Calculated properties

triclinic Ca2Mo3O8 (space group P-1) by r²SCAN+U → total spin moment per formula unit 2.00 μB
monoclinic CuVO4 (space group C2/c) by r²SCAN+U → net magnetic moment 0.00 μB/formula unit
triclinic Rb2Sb4O7 (space group P-1) by DFT (r2SCAN) → magnetic moment 0.00 μB/formula unit
monoclinic Ca7NiSc16Se32 (space group C2/m) by DFT (r2SCAN) → magnetic moment per formula unit 0.00 μB
CsHo2Te3 (space group P-6m2) by DFT (r2SCAN) (remark: 4f moments left out; the magnetic order is undecided) → total spin moment per formula unit 0.26 μB
Pa2AuAl3 (space group P63/mmc) by DFT (r2SCAN) → net moment m per formula unit 0.00 Bohr magnetons
tetragonal KHgO (space group I4/mmm) by r²SCAN+rVV10 → magnetic moment 0.00 μB per formula unit
tetragonal Sc4Ta2N7 (space group I4/mmm) by r²SCAN+rVV10 → total spin moment 0.00 μB/formula unit
rhombohedral Ca4Se3 (space group R-3m) by r²SCAN+rVV10 → net magnetisation 0.00 μB per formula unit
FePdMn2N (space group P4/mmm) by MS-PBEl (remark: another spin order may be lower) → total spin moment 10.38 μB/formula unit
Sm11Y5O24 (space group P1) by DFT (r2SCAN) (remark: 4f moments left out) → total magnetic moment per formula unit 0.00 μB
Fe5Pt3 (space group C2/m) by AM05 → net magnetisation 14.79 μB per formula unit